First-principles data

Formula; Space group; Method; Result
CaZn2Ge2; I4/mmm; DFT-r2SCAN; "unit cell volume 191.8 Å³; number of formula units Z 2"
NpTe2I2; C2/m; r2SCAN+rVV10; "unit cell volume 803.6 Å³; number of atoms in the cell 20"
Li8 O8 Sn1 Zr1; Amm2; MACE-MPA-0 (machine-learned potential); "unit cell volume 400.2 Å³; number of atoms in the cell 36"
SrZrBiSbO8; Cm; DFT-r2SCAN; "unit cell volume 333.3 Å³; number of formula units Z 2; volume per atom 13.89 Å³"
TaPtZn2; P4mm; r2SCAN+rVV10+SOC; "unit cell volume (Z = 1) 59.01 Å³; volume per atom 14.75 Å³"
Cs2HfI6; Fm-3m; DFT-PBE; unit cell volume (Z = 4) 1732 Å³
Na2 O3 Sn1; C2/m; DFT-r2SCAN; unit cell volume (Z = 4) 288.0 Å³
Ni5 Y1; P6/mmm; DFT-PBE; unit cell volume (6 atoms) 81.90 Å³
Ca2 I3 Sn1; P3m1; r2SCAN+rVV10; unit cell volume (Z = 2) 452.8 Å³
β-GaO(OH); Pmn2_1; r2SCAN+D4; unit cell volume (8 atoms) 62.16 Å³
Nb1 S3 Te1 Ti1; P3m1; PBE+D3(BJ); "unit cell volume 120.0 Å³; number of atoms in the cell 6"
InSbTe3; R3m; r2SCAN+rVV10; "unit cell volume (hexagonal axes, 15 atoms) 530.9 Å³; volume per atom 35.39 Å³"
Au2 Ge5 K6 Si3; Pm; DFT-r2SCAN; "unit cell volume 478.4 Å³; number of formula units Z 1"
Ag1 Ga1 S4 Zn2; I-42m; r2SCANh; unit cell volume (16 atoms) 328.0 Å³
SrCa3Mn2O8; P4mm; PBE+U; unit cell volume (14 atoms) 171.5 Å³
ordered W1.5Mo1.5Al; R32; DFT-PBEsol; unit cell volume (hexagonal axes, 24 atoms) 360.8 Å³
Au2 Rh1 Zn3; P4/mmm; DFT-r2SCAN; "unit cell volume (Z = 1) 88.97 Å³; volume per atom 14.83 Å³"
Mg2 Sb2 Yb1; P-3m1; DFT-PBEsol; unit cell volume (5 atoms) 137.2 Å³
Sc6Zn5Si; Cmmm; DFT (LDA); unit cell volume (24 atoms) 407.7 Å³
Cl2·2H2O; P2_1/c; DFT-r2SCAN; "unit cell volume 208.8 Å³; number of formula units Z 2"
Ni31Si12; P321; DFT-r2SCAN; "unit cell volume 457.9 Å³; number of atoms in the cell 43"
Cl6 In1 K4 Tl1; C2/m; DFT-r2SCAN; "unit cell volume 762.7 Å³; number of formula units Z 2"
SnTi3CGe3; P3m1; rMS-RPBEl; "unit cell volume (8 atoms) 149.1 Å³; volume per atom 18.64 Å³"
As1 F1 Hf1 O4; C2/m; DFT-PBEsol; "unit cell volume (Z = 4) 356.6 Å³; volume per atom 12.74 Å³"